Calculated properties

compound	space group	method	enthalpy of formation [eV per atom]
monoclinic As4Ba3Zn2	#12	r2SCAN+rVV10	-1.1